Crystal	Symmetry	Theory	Result
NpAm₂N₄	Pbam	DFT (r2SCAN)	density of states at the Fermi level with spin-orbit coupling 1.16 per eV per atom
YMg₂Au₄Ga	R-3m	DFT (r2SCAN)	density of states at the Fermi level with spin-orbit coupling 0.34 per eV per atom
La₇Rh₄Pt	Cm	DFT (r2SCAN)	density of states at the Fermi level with spin-orbit coupling 0.67 per eV per atom; E_coh with spin-orbit coupling 5.19 eV atom⁻¹
Gd₄IrCd	F-43m	DFT (r2SCAN)	density of states at the Fermi level with spin-orbit coupling 0.54 per eV per atom